DFT results

Q: What does PET-MAD-S 1.6 (machine-learned potential) give for AsVZr (Fmmm)?
A: The atomic volume is 16.7 Å^3/atom.

Q: What does DFT-PBEsol give for BCuS<sub>2</sub> (I-42d)?
A: The atomic volume is 13.8 Å^3/atom.

Q: What does DFT-r2SCAN give for F<sub>6</sub>HgNaTl (P4<sub>2</sub>nm)?
A: The atomic volume is 15.7 Å^3/atom.

Task: estimate the DFT-r2SCAN result for Ag<sub>16</sub>Cd<sub>8</sub>O<sub>32</sub>RhSi<sub>7</sub> (P1).
Answer: atomic volume 13.4 Å^3/atom